First-principles data

compound	symmetry	theory	result
B2 ScRh	-	HSE06+D3	unit cell volume (2 atoms) 31.34 Å³; volume per atom 15.67 Å³
Co4 Ge7 Hf2 Tb2	I4/mmm, no. 139	PBE	unit cell volume 963.6 Å³; number of formula units Z 4
Br2 Cl5 Cs3 Sr2	I4/mmm, no. 139	r²SCAN0	unit cell volume (Z = 2) 936.7 Å³
Pt1 Te2 Ti6	P$\bar{6}$2m, no. 189	PBEsol	unit cell volume 158.3 Å³; number of atoms in the cell 9
Ge1 O8 Sn3	Immm, no. 71	r2SCAN	unit cell volume 274.5 Å³; number of atoms in the cell 24
In5GaSb6	C2	r2SCAN	unit cell volume 817.7 Å³; number of atoms in the cell 24
Ag1 Tb1 Te2	P$\bar{4}$2$_{1}$m, no. 113	PBEsol	unit cell volume (Z = 2) 228.2 Å³; volume per atom 28.52 Å³
MoZr2N3	P-3m1	optB88-vdW	unit cell volume (6 atoms) 69.44 Å³; volume per atom 11.57 Å³